DFT results

crystal & space group & system & theory & remark & result \\
\hline
AgCuS$_3$Sc$_2$Te & No. 8 & - & DFT-r2SCAN & doubtful & electron effective mass m* 0.97 mₑ \\
K$_3$ORb$_3$Te$_2$ & No. 42 & - & r2SCAN+D3(BJ)-ATM & - & atomic volume 34.8 Å3/atom \\
Mn-Pt-Cu-Al compound MnPtCuAl & - & (110) thin film, thickness t ≈ 11 Å & DFT-r2SCAN & - & density of states within about 0.2 eV of the Fermi energy 0.402 states/eV per atom; spin polarisation near the Fermi level -15.20 %; largest atomic spin magnetic moment 4.272 Bohr magnetons \\
As$_4$GaIn$_2$Sb & No. 121 & - & HISS+SOC & - & theoretical bandgap 0.00 eV \\
Cd$_4$S$_3$Se & No. 31 & - & Boltzmann equation in r2SCAN & - & coherence fraction κ$_C$/(κ$_P$ + κ$_C$) at 300 K from r2SCAN BTE calculations 1.71 %; κ$_L$ anisotropy (max/min) at 300 K from the r²SCAN phonon BTE 1.08; smallest principal value of the lattice thermal conductivity tensor at 300 K from the Boltzmann transport equation with r²SCAN 7.76 W/(m K); average phonon broadening relative to mode frequency at 300 K from the BTE with the r2SCAN functional 1.59 %; average κ$_L$ at 300 K (BTE, r2SCAN) 7.96 W/(m K); r2SCAN orientationally averaged lattice thermal conductivity κ$_{lat}$ for 50 nm grains at 300 K 2.3 W/(m K) \\
NbFeB (niobium iron boride) & No. 189 & (11$\bar{2}$1) facet, FeB-terminated, with Nb beneath and, on the other side, terminated by 2 B, with 2 Nb beneath & DFT-r2SCAN & - & mean specific surface energy 3.06 J m-2; average isotropic surface stress (positive = tensile) 2.1 N/m \\
MoS$_3$SeW & - & nanosheet, in-plane uniaxial ε = +2%, ⊥ shortest lattice translation, other dimensions kept constant & PET-OMat-S (machine-learned potential) & - & strain energy per atom 4.403 meV per atom; σ$_{2D}$ (uniaxial, tensile positive) 2.317 N/m \\
AuIrS$_2$ (gold iridium sulfide) & No. 13 & - & DFT-r2SCAN & - & Bader partial charge averaged over Au sites 0.17 e; Bader partial charge averaged over Ir sites 0.61 e; Bader partial charge averaged over S sites -0.39 e \\
Ga$_2$Nb$_5$O$_{10}$ (gallium niobium oxide) & No. 38 & - & DFT-r2SCAN & - & volumetric mass density 4.67 g/cm^3; energy above the lowest-energy combination of other phases 195 meV per atom; atomisation energy per atom 6.17 eV/atom; total density of states (TDOS) at E$_F$ 0.14 per eV per atom \\
V-Mn-Co-Ga compound VMnCo$_4$Ga$_2$ & No. 166 & - & DFT-r2SCAN & metallic, and in good metals electrons carry most of the heat & Pugh's ratio B/G 1.85; longitudinal speed of sound 6.18 km/s; transverse sound velocity 3.46 km/s; mean sound velocity v$_m$ 3.85 km/s; Debye temperature 505 K; κ$_L$,min 1.4 W/(m K) \\
C$_{14}$H$_{16}$N$_6$NiO$_4$S$_2$ & No. 2 & - & r2SCAN+rVV10 & - & Ni atomic magnetic moment μ(Ni) 1.65 Bohr magnetons \\
Nb4GaB2P & P-6m2 & - & DFT-r2SCAN & - & mean Bader atomic volume of niobium 13.5 Å3; mean Bader atomic volume of gallium 20.3 Å3; mean Bader atomic volume of boron 12.5 Å3; mean Bader atomic volume of phosphorus 18.0 Å3 \\